DFT results

According to HSE06 hybrid DFT, ordered ZrBr1.5Cl1.5 in P-62m, no. 189 has a calculated least direct gap of 0.15 eV. At the SCAN level, wurtzite BP (+2.4% biaxial strain in the (11-20) plane, other dimensions held) shows a hole mass (harmonic mean over directions) of 0.355 m_e, an energy relative to the unstrained cell of 17.51 meV/atom and a mean in-plane stress, positive in tension of 10.47 GPa.